Crystal, Space group, Method, Spontaneous polarisation [μC/cm²], Switching barrier upper bound [meV/atom], Polar well depth upper bound [meV/atom], Ideal switching field upper bound [MV/cm], Non-polar reference's energy above the crystal [meV/atom]
manganese(II) titanate-II, -, r2SCAN+U, 90.7, 40.3, 40.3, 10.3, 40.3
MnIn2SnO6, R3, r2SCAN+U, 89.0, 147, 64.2, 72.2, 64.2
Li8TaNb7O24, R3, r2SCAN, 80.6, 27.9, 27.9, 10.7, 27.9
SrBi2PtO6, R3, r2SCAN, 80.9, 203, -70.5, 103, -70.5
ZnGaON, Pmc2_1, r2SCAN, 107, 140, 140, 31.6, 140